Computed values

| Formula | Space group | Case | Method | Remark | Result | lab value |
|---|---|---|---|---|---|---|
| orthorhombic GeO$_{8}$Y$_{4}$ | Pnma | Ge vacancy | r²SCAN with HSE06 band edges | - | double donor level (1+/2+) above E$_{v}$ 0.54 eV; double donor level (1+/2+) below E$_{c}$ 4.46 eV; donor level (0/1+) above E$_{v}$ 0.81 eV; donor level (0/1+) below E$_{c}$ 4.20 eV; transition level (2−/0) above E$_{v}$ 1.59 eV; transition level (2−/0) below E$_{c}$ 3.41 eV | - |
| C14H12O5 | P-1 | - | r²SCAN+rVV10 shifted to the HSE06 gap | - | refractive index n (λ → ∞) 1.79; ε$_{inf}$ 3.22; refractive index at a wavelength of 589 nm 1.86; Δn (long-wavelength limit) 0.423; Δn at 589 nm 0.521; Abbe number V$_{d}$ 14 | - |
| Na2TlGaF6 | R3 | - | r²SCAN | - | electron effective mass for density of states calculations 0.82 m_0; effective DOS N$_{c}$ (T = 300 K) 1.9e+19 cm^-3; energy separation to the next conduction band 2.39 eV; hole eff. mass 6.0 m_0; valence band DOS mass 18 m_0; VB effective density of states at 300 K 2e+21 cm^-3 | - |
| monoclinic BePb$_{2}$SnTe$_{4}$ | P2/m | - | SevenNet-l3i5 (machine-learned potential) | - | Voigt–Reuss–Hill shear modulus 13.13 GPa; isotropic Young's modulus in the Voigt–Reuss–Hill (VRH) scheme 35.19 GPa; Poisson's ratio (Voigt–Reuss–Hill average) 0.340; v$_{L}$ (polycrystal) 2.769 km/s; S-wave velocity of the polycrystalline material 1.364 km/s; Debye temperature Θ$_{D}$ from the average sound velocity 145.2 K | - |
| monoclinic AgBiS$_{4}$Sr$_{2}$ | P2/m | - | r²SCAN+rVV10 | - | elastic constant C$_{11}$ 97.8 GPa; elastic constant C$_{12}$ 41.2 GPa; elastic constant C$_{13}$ 46.7 GPa; elastic constant C$_{22}$ 103 GPa; elastic constant C$_{23}$ 45.1 GPa; elastic constant C$_{33}$ 91.0 GPa | - |
| hexagonal As$_{2}$PdY$_{2}$ | P6$_{3}$mc | (10$\bar{1}$0) surface, 11.0-Å-thick slab | HSE06 | doubtful: it includes the strain energy of another functional's geometry | surface energy γ 1.59 J/m^2 | - |
| rhombohedral CdIn$_{4}$P$_{4}$S | R3m | +2% (0001) biaxial strain, out-of-plane dimension fixed | PET-OMat-S (machine-learned potential) | - | E$_{strained}$ − E$_{unstrained}$ 8.598 meV per atom; ⟨σ$_{∥}$⟩ (tension positive) 2.488 GPa | - |
| orthorhombic Si$_{2}$SnSr$_{2}$ | Cmmm | - | r²SCAN | - | occupation n_5s per Sn atom 1.7; mean energy of the filled tin 5s states measured from the Fermi level -6.92 eV; occupation n_5p per Sn atom 3.2; mean energy of the filled tin 5p states measured from the Fermi level -1.94 eV; occupation n_3p per Si atom 3.3; mean energy of the filled silicon 3p states measured from the Fermi level -3.02 eV | - |
| orthorhombic BaI$_{2}$(100) on top of cubic MgS(100) | - | - | r²SCAN+rVV10 | - | work of interfacial separation 0.244 J/m^2; shortest interatomic distance across the interface 3.08 Å; interfacial dipole energy -0.262 eV | - |
| rhombohedral Sr$_{3}$Y(BO$_{3}$)$_{3}$ (BOYS) | R$\bar{3}$ | holes | HSE06 + SOC | The holes are so heavy that they may hop rather than move in bands, which the calculation assumes | highest power factor normalised by the relaxation time at 300 K 8.9 ×10¹⁰ W/(m K² s); highest power factor normalised by the relaxation time at 600 K 8.3 ×10¹⁰ W/(m K² s); highest power factor normalised by the relaxation time at 900 K 7.5 ×10¹⁰ W/(m K² s) | - |
| orthorhombic ordered Cd$_{0.25}$Zn$_{0.75}$Se | Amm2 | Se-on-Cd antisite defect | r²SCAN+rVV10 with HSE06 band edges | further charges may be stable | double donor level (1+/2+) above E$_{v}$ 0.22 eV; double donor level (1+/2+) below E$_{c}$ 1.81 eV; donor level (0/1+) above E$_{v}$ 0.52 eV; donor level (0/1+) below E$_{c}$ 1.51 eV; transition level (2−/0) above E$_{v}$ 1.71 eV; transition level (2−/0) below E$_{c}$ 0.32 eV | - |
| rubidium lithium uranium sulfide Rb2LiU2S6 | C2/m | - | r²SCAN+rVV10 | - | closest U–S contact distance 2.65 Å; closest Li–S contact distance 2.74 Å; closest Rb–S contact distance 3.30 Å | - |
| tetragonal MnGa$_{2}$Se$_{4}$ (manganese gallium selenide) | I$\bar{4}$ | - | r²SCAN + SOC | - | magneto-crystalline anisotropy energy density K$_{MCA}$ 0.040 MJ/m³; magnetocrystalline anisotropy energy 0.045 meV per magnetic atom | - |
| rhombohedral ZrAs (zirconium monoarsenide) | R3m | - | r²SCAN | - | reflectance at a wavelength of 450 nm 46 %; reflectance at a wavelength of 550 nm 43 %; reflectance at a wavelength of 633 nm 47 %; reflectance at a wavelength of 650 nm 48 % | - |
| monoclinic Ge$_{2}$ScY | Pm | - | vdW-DF2 | - | DOS near E$_{F}$ (about ±0.4 eV) 0.608 states/eV per atom; formation energy referenced to the Cmcm phases of ScGe and YGe 27.39 meV per atom | - |
| rhombohedral AsHgSb | R3m | - | WC | - | DOS near E$_{F}$ (about ±0.4 eV) 0.311 states/eV per atom | - |
| tetragonal Mg$_{6}$MnO$_{8}$Zn | P4/mmm | - | r²SCAN+U | - | G 114 GPa; E 278 GPa; Poisson's ratio 0.22; mass density 4.25 g cm⁻³; K 167 GPa; universal anisotropic index 0.19 | - |
| Mo3S4Te2 | P3m1 | - | SCAN+rVV10 | - | calculated E$_{g}$ 0.00 eV | - |
| B2 TiCo | Pm-3m | - | r²SCAN + SOC | - | orbital moment μ$_{L}$ of Ti for spins parallel to the a axis -0.010 μ_B; orbital moment μ$_{L}$ of Co for spins parallel to the a axis 0.039 μ_B | - |
| triclinic HfZrO$_{4}$(001) [baddeleyite (001)] on a tetragonal ZrO$_{2}$(001) substrate | - | - | r²SCAN+rVV10 with HSE06 band edges | - | valence band lineup (HfZrO$_{4}$ measured from ZrO$_{2}$) 0.577 eV; conduction band lineup (HfZrO$_{4}$ measured from ZrO$_{2}$) 0.253 eV | - |
| 4H-silicon carbide | - | C-site Ga, Wyckoff site 2b, x = 1/3, y = 2/3, z = 0.44 | HSE06 | - | double donor level (1+/2+) above E$_{v}$ 0.60 eV; double donor level (1+/2+) below E$_{c}$ 2.54 eV; donor level (0/1+) above E$_{v}$ 1.21 eV; donor level (0/1+) below E$_{c}$ 1.93 eV; acceptor level (1−/0) above E$_{v}$ 1.67 eV; acceptor level (1−/0) below E$_{c}$ 1.47 eV | SiC (4H, P63mc): defect level above the valence band 0.3 eV (for Ga, acceptor), defect level above the valence band 0.27 eV (for Ga, acceptor) |
| triclinic Co$_{2}$Li$_{6}$O$_{7}$ | P$\bar{1}$ | - | r²SCAN+U | - | spacing between the uppermost valence band and the next one of like spin 0.00 eV | - |
| Cs2HgTaBr6 | Pmmn | - | r²SCAN+rVV10 | - | mean local plus induced spin moment per Ta atom 1 μ_B | - |
| rhombohedral CdF$_{6}$Pu | R$\bar{3}$m | - | r²SCAN+U | - | occupation n_4d per Cd atom 9.9; centroid of the occupied Cd 4d PDOS (E$_{VBM}$ = 0) -5.74 eV; occupation n_6d per Pu atom 1.1; centroid of the occupied Pu 6d PDOS (E$_{VBM}$ = 0) -3.49 eV; occupation n_5f per Pu atom 4.6; centroid of the occupied Pu 5f PDOS (E$_{VBM}$ = 0) -1.23 eV | - |
| monoclinic Br$_{8}$Ca$_{3}$Rb$_{2}$ | C2/m | - | r²SCAN+rVV10 | - | hull distance 30 meV per atom; cohesive energy E$_{c}$ 3.76 eV atom⁻¹; mass density 3.16 g cm⁻³ | - |
| Au2CuSn | R3m | - | PET-OMAD-S (machine-learned potential) | without LO-TO splitting | ω$_{max}$(Γ) 191 1/cm | - |
| orthorhombic Mn$_{3}$O$_{8}$V | Cmc2$_{1}$ | - | r²SCAN+U | - | conduction-band effective mass 8.50 m_0 | - |
| rhombohedral SnSb$_{2}$Te$_{4}$(0001) on top of cubic TlCl(110) | - | - | r²SCAN+rVV10 | - | work of interfacial separation 0.29 J/m^2; shortest interatomic distance across the interface 3.49 Å; interfacial dipole energy -0.16 eV | - |
| cubic PdPtTiZn | F$\bar{4}$3m | - | r²SCAN | - | mean atoms-in-molecules (AIM) basin volume for Ti 9.3 Å^3; mean atoms-in-molecules (AIM) basin volume for Pd 17.4 Å^3; mean atoms-in-molecules (AIM) basin volume for Pt 21.1 Å^3; mean atoms-in-molecules (AIM) basin volume for Zn 11.4 Å^3 | - |
| Ti10In3Sb3 | P-62m | - | r²SCAN | - | interband part of Im ε(ω) at a photon energy of 3 eV 11; interband part of Im ε(ω) at a photon energy of 5 eV 11 | - |
| tetragonal HfNSc$_{2}$Zn | P4/mmm | - | r²SCAN | - | electronic density of states at the Fermi level N(E$_{F}$) 0.37 per eV per atom | - |
| triclinic PbC$_{4}$NH$_{5}$S$_{2}$ | P$\bar{1}$ | - | r²SCAN | - | valence band DOS mass 1.9 m_0; VB effective density of states at 300 K 6.8e+19 cm^-3; valence-band separation E$_{v1}$ − E$_{v2}$ 0.71 eV | - |